| formula | symmetry | case | method | remark | result |
|---|---|---|---|---|---|
| Al2Au2Sr | P4/nmm, No. 129 | - | r2SCAN meta-GGA | - | optical reflectivity R at 450 nm 67 %; optical reflectivity R at 550 nm 68 %; optical reflectivity R at 633 nm 67 %; optical reflectivity R at 650 nm 68 % |
| La(CN2)F | P21/m | - | HSE06 hybrid DFT | - | high-frequency dielectric constant 3.83; refraction index 1.96; birefringence δ 0.472; optical reflectivity at photon energies below E_g 0.105; optical polarizability 7.81 Å³ per formula unit |
| Sr2Cr3As2O2 | I-4m2 | -3% biaxial strain in the (001) plane | DFT (PBEsol) | - | lowest optical-branch frequency at the BZ center (negative for an imaginary mode) 63.43 cm-1 |
| V2Sc2Ge2N | I4/mmm, No. 139 | neutral antisite vanadium on the germanium sublattice, 35-atom supercell | r2SCAN meta-GGA | doubtful | N(E) within ~0.4 eV of E_F 0.594 states/eV per atom; degree of spin polarisation around E_F -4.11 %; cell spin magnetic moment 3.811 Bohr magnetons; maximum local spin moment 2.448 Bohr magnetons |
| PtNiSbO6 | P42nm, No. 102 | - | HSE06 hybrid DFT | - | largest magnitude of the magnetisation integrated over one Ni-centred atomic sphere 1.77 Bohr magnetons; largest magnitude of the magnetisation integrated over one Pt-centred atomic sphere 0.34 Bohr magnetons; largest magnitude of the magnetisation integrated over one O-centred atomic sphere 0.18 Bohr magnetons |
| Ca5Si3 | I4/mcm, No. 140 | - | r2SCAN meta-GGA | - | optical reflectivity R at 450 nm 50 %; optical reflectivity R at 550 nm 49 %; optical reflectivity R at 633 nm 42 %; optical reflectivity R at 650 nm 41 % |
| Ce5CmP6 | C2/m | - | r²SCAN+rVV10 | - | total magnetization 2.68 μB per formula unit; μ_0M 0.10 T; spin polarization at E_F -85 % |
| PdSc3O | I4/mcm, No. 140 | - | r2SCAN meta-GGA | - | Sc 3d contribution to N(E_F) in states per eV per Sc atom 1.08; Pd 4d contribution to N(E_F) in states per eV per Pd atom 0.17; O 2p contribution to N(E_F) in states per eV per O atom 0.031 |
| cubic AuZn(110)/tetragonal CaO2(001) interface | - | - | r²SCAN+rVV10 | this method failed a lab check: work of separation | W_sep 1.37 J/m2 |
| SnCdTl2Se4 | I-42m, No. 121 | - | r²SCAN+rVV10 | - | density of states effective mass for electrons 0.52 m_e; N_C (300 K) 9.4e+18 cm^-3; ΔE to next CB 0.92 eV; effective mass (holes) 0.50 m_e; valence band DOS mass 0.59 m_e; VB effective density of states at room temperature 1.2e+19 cm^-3 |
| Cs2Hg3Sn2S8 | P-1 | electrons | r²SCAN with spin–orbit coupling | - | peak τ-scaled power factor σS²/τ at room temperature 2.5 ×10¹⁰ W/(m K² s); peak τ-scaled power factor σS²/τ at 600 K 6.6 ×10¹⁰ W/(m K² s); peak τ-scaled power factor σS²/τ at 900 K 12 ×10¹⁰ W/(m K² s) |
| BaAg2SnSe4 | I222 | (001) surface, ending in AgSe2 over BaSn, from the bulk band edges | r²SCAN+rVV10 | - | surface ionization potential (IP) 4.58 eV |
| Hf5S8Se2 | P3m1 | neutral Se vacancy (site 2 of 2), 45-atom cell, from the pure elements | MACE-MPA-0+D3(BJ) (machine-learned potential) | - | formation energy 2.97 eV |
| PdRhTi4 | P4/mmm, No. 123 | neutral rhodium monovacancy, 54 atoms per supercell, pure elements as reference | rev-vdW-DF2 | doubtful: it includes the strain energy of another functional's geometry | formation energy 2.67 eV |
| HfInRbF6 | P-31c, No. 163 | - | HSE06 hybrid DFT | - | theoretical smallest valence-to-conduction band separation at the same k-point 3.27 eV; theoretical E_gap with SO coupling 3.26 eV; theoretical smallest direct gap including spin–orbit coupling (SOC) 3.26 eV |
| Co2LiS4 | Fd-3m, No. 227 | - | r2SCAN meta-GGA | - | K_0 86 GPa |
| Al3Ir2FeZrHf2 | Cm, No. 8 | - | r2SCAN meta-GGA | - | Hf 5d contribution to N(E_F) in states per eV per Hf atom 0.50; Zr 4d contribution to N(E_F) in states per eV per Zr atom 0.53; Fe 3d contribution to N(E_F) in states per eV per Fe atom 0.96; Ir 5d contribution to N(E_F) in states per eV per Ir atom 0.30; Al 3p contribution to N(E_F) in states per eV per Al atom 0.27 |
| Pd2Ti | Immm, No. 71 | - | r2SCAN meta-GGA | - | DOS at the Fermi level 0.46 per eV per atom |
| CsK2Fe3P4O14Cl | P-1, No. 2 | - | r²SCAN+U | - | elastic modulus c45 -1.0 GPa; elastic modulus c46 2.2 GPa; elastic modulus c56 3.9 GPa |
| Al4Mo | R-3m, No. 166 | - | MACE-MPA-0 (machine-learned potential) | - | arithmetic mean of the Voigt and Reuss shear moduli 27.45 GPa; Hill-averaged Young's modulus 75.48 GPa; c11 140.8 GPa; c12 107.4 GPa; c13 68.49 GPa; c33 139.2 GPa |
| CrO5Se(100) surface | P-1, No. 2 | terminated by a half-occupied layer of O over Se, O, a half-occupied layer of O and O, from the bulk band edges | r2SCAN meta-GGA | - | surface electron affinity 8.24 eV |
| Be4Te3Se | Amm2, No. 38 | (010) biaxial strain, ε = +3% | DFT (PBEsol) | - | strain energy E_s 11.74 meV atom⁻¹; avg. in-plane stress (+ = tension) 2.815 GPa |
| SrCo3C4O12 | R3, No. 146 | - | r²SCAN+U | Some of its fitted couplings may be false, so none of these values can be relied on | T_CW -7.1 K |
| RhCaO3 | P6322, No. 182 | - | r2SCAN meta-GGA | - | Ca 3d contribution to N(E_F) in states per eV per Ca atom 0.032; Rh 4d contribution to N(E_F) in states per eV per Rh atom 0.80; O 2p contribution to N(E_F) in states per eV per O atom 0.21 |